| crystal | symmetry | theory | result |
|---|---|---|---|
| Ba2Cu3ZnF14 | C2/c | r2SCAN shifted to the HSE06 gap | RI (λ = 589 nm, close to the ac-plane normal) 2.85; refractive index (589 nm, 39° from c) 2.96; 589 nm refractive index along an indicatrix axis inclined at 40° to a 1.71 |
| GeSiO4 | Cmmm | r2SCAN meta-GGA | minimum optical phonon frequency ω_min at the Γ point (imaginary modes negative) 196.0 cm⁻¹; mean phonon thermal conductivity κ_ph at a temperature of 300 K 54.91 W/(m·K); mean κ_lat of the monoisotopic crystal at room temperature 57.61 W/(m·K) |